Computed values

With r2SCAN + SOC, we obtain for electrons as charge carriers in monoclinic CuPt2S4 [P2/m] (remark: The undoped crystal's own electrons and holes change the coefficient by 10 μV/K or more up to 10¹⁹ per cm³ at 600 K and up to 10²⁰ at 900 K, and the second set's often at heavier doping and lower temperature too. Those values hang on the gap, and on giving electrons and holes the same relaxation time. r2SCAN usually makes a gap too narrow. HSE06 gives these bands a gap of 0.98 eV) an absolute Seebeck coefficient S(T = 900 K) at doping level N = 1e+18 cm⁻³ of -100 uV/K, an absolute Seebeck coefficient S(T = 900 K) at doping level N = 1e+19 cm⁻³ of -168 uV/K, an absolute Seebeck coefficient S(T = 900 K) at doping level N = 1e+20 cm⁻³ of -277 uV/K and an absolute Seebeck coefficient S(T = 900 K) at doping level N = 1e+21 cm⁻³ of -137 uV/K. With r2SCAN + SOC, we obtain for positive charge carriers (holes) in tetragonal AgIn3P2Se2 [P-4m2] (remark: The undoped crystal's own electrons and holes change the coefficient by 10 μV/K or more up to 10¹⁸ per cm³ at 600 K and up to 10¹⁹ at 900 K, and the second set's often at heavier doping and lower temperature too. Those values, of which some even have their sign reversed, hang on the gap, and on giving electrons and holes the same relaxation time. r2SCAN usually makes a gap too narrow. HSE06 gives these bands a gap of 0.92 eV) an absolute Seebeck coefficient S(T = 900 K) at doping level N = 1e+18 cm⁻³ of -156 uV/K, an absolute Seebeck coefficient S(T = 900 K) at doping level N = 1e+19 cm⁻³ of 289 uV/K, an absolute Seebeck coefficient S(T = 900 K) at doping level N = 1e+20 cm⁻³ of 334 uV/K and an absolute Seebeck coefficient S(T = 900 K) at doping level N = 1e+21 cm⁻³ of 153 uV/K. Calculations on electrons as charge carriers in monoclinic FInMoO4 [C2/m] with HSE06 + SOC yield an absolute Seebeck coefficient S(T = 900 K) at doping level N = 1e+18 cm⁻³ of -773 uV/K, an absolute Seebeck coefficient S(T = 900 K) at doping level N = 1e+19 cm⁻³ of -575 uV/K, an absolute Seebeck coefficient S(T = 900 K) at doping level N = 1e+20 cm⁻³ of -376 uV/K and an absolute Seebeck coefficient S(T = 900 K) at doping level N = 1e+21 cm⁻³ of -175 uV/K. Calculations on holes in BaCuScTeSe2 [Cmcm] with HSE06 + SOC yield an absolute Seebeck coefficient S(T = 900 K) at doping level N = 1e+18 cm⁻³ of 531 uV/K, an absolute Seebeck coefficient S(T = 900 K) at doping level N = 1e+19 cm⁻³ of 368 uV/K, an absolute Seebeck coefficient S(T = 900 K) at doping level N = 1e+20 cm⁻³ of 186 uV/K and an absolute Seebeck coefficient S(T = 900 K) at doping level N = 1e+21 cm⁻³ of 67 uV/K.